Simulation summary

BaLi4Bi2 (R-3m)
functional: r2SCAN+rVV10
unit cell volume (hexagonal axes, 21 atoms): 546.2 Å³

ScHfRu2 (Fm-3m, No. 225)
functional: r2SCAN+rVV10
unit cell volume: 261.4 Å³
number of atoms in the cell: 16